- CrWO6 [C2/m], (001) surface: r2SCAN+rVV10 surface ionisation energy I at the semilocal level 8.95 eV, surface semilocal EA 7.67 eV